DFT results

Q: What does r²SCAN give for Ca4SnAs7 (space group Cm)?
A: The cell volume V (24 atoms) is 567.2 Å³ and the volume per atom is 23.63 Å³.

Q: What does rev-vdW-DF2 give for CdI2-type silicon(IV) sulfide?
A: The cell volume V (3 atoms) is 54.50 Å³.

Q: What does r2SCAN-L give for MgCr5O8 (space group F-43m)?
A: The cell volume V (Z = 4) is 594.1 Å³.

Q: What does GGA-PBE give for orthorhombic In3AlP3Sb (space group Amm2)?
A: The cell volume V is 433.3 Å³, the number of formula units Z is 2 and the volume per atom is 27.08 Å³.